Computed values

LaNiCuGa2 (P4/nmm); r2SCAN meta-GGA; lightness (L*): 77; a*: 6; CIE b*: 5; metric chroma C*_ab: 8
Ti-Nb-Mo compound TiNb2Mo (P4/mmm); r2SCAN meta-GGA; lightness (L*): 80; a*: 1; CIE b*: -1; metric chroma C*_ab: 2
La-Ag-Al compound La2Ag4Al5 (Immm); r2SCAN meta-GGA; lightness (L*): 80; a*: 0.00; CIE b*: -1; metric chroma C*_ab: 1
InRh4Te8 (F-43m); r2SCAN+rVV10; lightness (L*): 72; a*: -1; CIE b*: 1; metric chroma C*_ab: 2
platinum indium boride Pt4InB (C2/c); r2SCAN meta-GGA; lightness (L*): 77; a*: 2; CIE b*: 6; metric chroma C*_ab: 7
manganese cobalt gallium nitride MnCo2GaN (P4/mmm); r2SCAN meta-GGA; lightness (L*): 71; a*: 6; CIE b*: 2; metric chroma C*_ab: 7
Nb2Ga3 (P4/m); r2SCAN meta-GGA; lightness (L*): 76; a*: 1; CIE b*: 4; metric chroma C*_ab: 4
Sc2AgSe (Cmcm); r2SCAN meta-GGA; lightness (L*): 68; a*: 6; CIE b*: 3; metric chroma C*_ab: 7
scandium tin telluride Sc4SnTe4 (C2/m); r2SCAN+rVV10; lightness (L*): 68; a*: 2; CIE b*: -3; metric chroma C*_ab: 4
palladium platinum telluride PdPtTe3 (R-3m); r2SCAN+rVV10; lightness (L*): 86; a*: -2; CIE b*: 7; metric chroma C*_ab: 7
Hf-Ga-Al compound Hf3Ga3Al2 (Cmcm); r2SCAN meta-GGA; lightness (L*): 77; a*: 0.00; CIE b*: 2; metric chroma C*_ab: 2
Zr6SiTe2 (P-62m); r2SCAN meta-GGA; lightness (L*): 82; a*: -1; CIE b*: 17; metric chroma C*_ab: 17
Y-Ga-Sn compound YGaSn (P3m1); r2SCAN meta-GGA; lightness (L*): 76; a*: 3; CIE b*: -2; metric chroma C*_ab: 4
Ba-Pd-Au-Bi compound Ba2PdAuBi2 (P-6m2); r2SCAN+rVV10; lightness (L*): 73; a*: 0.00; CIE b*: 7; metric chroma C*_ab: 7
lanthanum bismuth selenide LaBiSe (P4/nmm); r2SCAN+rVV10; lightness (L*): 69; a*: 0.00; CIE b*: 6; metric chroma C*_ab: 6
Sr-Mg-Zn-In compound SrMgZn2In2 (P-3m1); r2SCAN meta-GGA; lightness (L*): 84; a*: 0.00; CIE b*: -2; metric chroma C*_ab: 2
Ba-Ga compound Ba2Ga (I4/mmm); r2SCAN+rVV10; lightness (L*): 79; a*: -4; CIE b*: 7; metric chroma C*_ab: 8
Y2RuGa8 (P4/mmm); r2SCAN meta-GGA; lightness (L*): 84; a*: -1; CIE b*: 2; metric chroma C*_ab: 3
Mg2AgAu4Sn (R-3m); r2SCAN meta-GGA; lightness (L*): 91; a*: -1; CIE b*: 0.00; metric chroma C*_ab: 1
Ti-Mn-Ir-Zn compound TiMnIrZn (F-43m); r2SCAN meta-GGA; lightness (L*): 73; a*: 4; CIE b*: -4; metric chroma C*_ab: 6
InCu2Bi2O4S2 (I4/mmm); r2SCAN+rVV10; lightness (L*): 55; a*: -3; CIE b*: 6; metric chroma C*_ab: 7
Ir-Zn-Ga compound Ir2Zn3Ga (C2/c); r2SCAN meta-GGA; lightness (L*): 72; a*: 4; CIE b*: 5; metric chroma C*_ab: 6
BiGe4Te5 (Immm); r2SCAN+rVV10; lightness (L*): 92; a*: 0.00; CIE b*: -2; metric chroma C*_ab: 2
Nb4C3N (P2/c); r2SCAN meta-GGA; lightness (L*): 82; a*: 2; CIE b*: 21; metric chroma C*_ab: 21
antiperovskite AlEr3C; r2SCAN meta-GGA; lightness (L*): 73; a*: 0.00; CIE b*: -6; metric chroma C*_ab: 6
SrMgInGe2 (I-4m2); r2SCAN meta-GGA; lightness (L*): 77; a*: 0.00; CIE b*: -4; metric chroma C*_ab: 4
TaFeNiRh (Pmmm); r2SCAN meta-GGA; lightness (L*): 83; a*: -1; CIE b*: 1; metric chroma C*_ab: 1
Sr-La-Mg-In compound SrLaMgIn (P4mm); r2SCAN meta-GGA; lightness (L*): 81; a*: -1; CIE b*: 4; metric chroma C*_ab: 4
Zn-Ga-Al compound Zn6Ga2Al (C2/m); r2SCAN meta-GGA; lightness (L*): 92; a*: -1; CIE b*: -1; metric chroma C*_ab: 2
C6HN2OS4 (Fdd2); r2SCAN+rVV10; lightness (L*): 56; a*: 21; CIE b*: 16; metric chroma C*_ab: 27
La-Pd-Al compound LaPdAl3 (Pnma); r2SCAN meta-GGA; lightness (L*): 78; a*: 0.00; CIE b*: -2; metric chroma C*_ab: 2
ScHf4N4 (I4/m); r2SCAN meta-GGA; lightness (L*): 84; a*: -3; CIE b*: 5; metric chroma C*_ab: 6